First-principles data

With DFT-r2SCAN, we obtain for Ba2LuAuO6 in #225 an n-type DOS effective mass of 1.8 mₑ, a conduction band effective density of states N_c at 300 K of 6.2e+19 cm⁻³, an energy difference between the first and second conduction bands of 0.07 eV, a valence-band hole effective mass of 4.8 mₑ, a valence band DOS mass of 20 mₑ and a valence-band effective DOS at 300 K of 2.3e+21 cm⁻³.
With DFT-r2SCAN, we obtain for YPtGa in #62 a Fermi-level density of states g(E_F) in the presence of SOC of 0.51 per eV per atom.
Calculations on Mg3Ir2Ga9 in #71 with DFT-r2SCAN yield an unscreened free-electron (Drude) plasma energy of 4.71 eV, a lowest bare plasma energy over all polarisations of 3.18 eV, a lowest volume plasmon energy E_p of 15.18 eV, a solar-weighted absorptance of an optically thick sample of 38 %, a light transmittance τ_v of a 10 nm layer of 17 % and a width of the photon-energy range with hyperbolic dispersion of 0.00 eV.
With r2SCAN+rVV10, we obtain for BaLa2O2 in #139 a Ba 5d PDOS at E_F (states/eV/Ba atom) of 0.82, a La 5d PDOS at E_F (states/eV/La atom) of 0.44, a La 4f PDOS at E_F (states/eV/La atom) of 0.064 and an O 2p PDOS at E_F (states/eV/O atom) of 0.026.
Calculations on C22H25Br2NO2S2Sn in P-1 with HSE06+D3(BJ) yield a calculated min. direct gap of 2.535 eV and a hole effective mass (harmonic mean over directions) of 4.188 mₑ.
Calculations on Mg4CuZn in #97 with DFT-PBEsol yield a min. optical phonon freq. at Γ (imag. as negative) of 123.3 1/cm, a phonon-limited in-plane resistivity ρ_ab at 300 K of 5.090 uOhm cm, a c-axis resistivity due to electron-phonon scattering at 300 K of 5.563 uOhm cm, a dimensionless electron–phonon coupling λ_el-ph of 0.235 and an electron MFP at 300 K of 22.55 nm.
With DFT-r2SCAN, we obtain for YPS in #62 (at 300 K) a median group velocity of heat-carrying phonons along the direction of highest thermal conductivity of 2.2 km s⁻¹ and a median lifetime of the phonons responsible for heat conduction along the easiest heat-flow direction of 7.2 ps.
With MACE-MPA-0 (machine-learned potential), we obtain for MnFeAl2 in #123 a min. optical phonon freq. at Γ (imag. as negative) of 182.6 1/cm.
Calculations on melt-quenched amorphous SiO2-Ta2O5 (molar ratio 95.3:4.7) with DFT-r2SCAN (remark: a learned potential made the glass) yield a formation energy of -2.902 eV per atom.
Calculations on AuRhF5 in #15 with r2SCAN shifted to the HSE06 gap yield a refractive index at 34° from [001] at a wavelength of 589 nm of 2.02, a principal refractive index at 589 nm (47° from a) of 2.69 and a n_b(589 nm) of 2.78.
With r2SCAN+U, we obtain for Fe2O2(TeO3) in #14 a bulk modulus B_0 of 102 GPa.
With r2SCAN+rVV10, we obtain for MgSn2F6 in #31 a bulk modulus B_0 of 31 GPa.
Calculations on MnNi2PdN in #123 with DFT-r2SCAN yield an ε_2 at 0.5 eV excluding the intraband (Drude) term of 38, an ε_2 at 0.75 eV excluding the intraband (Drude) term of 28, an ε_2 at 1 eV excluding the intraband (Drude) term of 24, an ε_2 at 1.25 eV excluding the intraband (Drude) term of 19, an ε_2 at 1.5 eV excluding the intraband (Drude) term of 21 and an ε_2 at 2 eV excluding the intraband (Drude) term of 15.
With DFT-r2SCAN, we obtain for K2EuNb5O15 in #55 a bulk modulus B_0 of 160 GPa.
Calculations on Cs4Cu3F10 in C2 (at 300 K) with DFT-r2SCAN yield a lattice thermal conductivity of 0.75 W/m·K, a monoisotopic lattice thermal conductivity of 0.75 W/m·K, a lattice thermal conductivity at a crystallite size of 100 nm of 0.66 W/m·K, a phononic thermal diffusivity of 0.37 mm²/s, a ρc_v of 2.05 MJ/(m³ K) and a heat-capacity-weighted anharmonic linewidth (% of frequency) of 6.4.
With DFT-PBEsol, we obtain for Sr2NiO3Cl (1 0 0) in #129 (5.7 Å film) a total magnetic moment per atom of 0.19 μ_B/atom.